DFT results

| Crystal | Space group | System | Functional | Remark | net spin moment [μ_B/atom] |
|---|---|---|---|---|---|
| murdochite-type Ni6MnO8 | - | - | r²SCAN+U | the magnetic order is undecided | 0.20 |
| Ti2VO4 | C2/m | - | r²SCAN+U | - | 0.00 |
| tetragonal NaZnBi | No. 129 | - | r²SCAN+rVV10 | - | 0.00 |
| monoclinic Li5Ni4FeO10 | No. 12 | - | r²SCAN+U | - | 0.45 |
| monoclinic V4GaAl3 | No. 12 | - | DFT (r2SCAN) | - | 0.00 |
| trigonal Sn2RuSe6 | No. 156 | - | r²SCAN+rVV10 | - | 0.00 |
| trigonal SnVMoS6 | No. 156 | P = 1 GPa | hybrid DFT (HSE06) | - | 0.11 |
| FeF4 | Cmmm | +1.5% uniaxial strain along [100] | r²SCAN+rVV10 | not the ground state | 0.00 |
| ZrO2 | P21/m | - | DFT (r2SCAN) | - | 0.00 |
| trigonal LiTiTe2 | No. 164 | at the lattice parameters of LiScTe2 | hybrid DFT (HSE06) | - | 0.25 |
| hexagonal VWSe4 | No. 187 | - | r²SCAN+rVV10 | - | 0.17 |
| Al3VO6 | P2/c | - | r²SCAN+U | - | 0.00 |
| monoclinic AlGe2Bi | No. 9 | - | r²SCAN+rVV10 | - | 0.00 |
| orthorhombic Zr3MnN | No. 63 | - | DFT (r2SCAN) | - | 0.00 |
| TeSO5 | P-1 | - | DFT (r2SCAN) | - | 0.00 |
| rhombohedral SrMg2Ni9 | No. 166 | - | DFT (r2SCAN) | - | 0.33 |